Computed values

[r²SCAN+rVV10] YAlCO (P63mc, hexagonal): volume of the unit cell = 106.5 Å³, number of formula units Z = 2
[HISS] Cd2Pb2SnS5 (R3m, rhombohedral): volume of the unit cell (hexagonal axes, Z = 3) = 700.5 Å³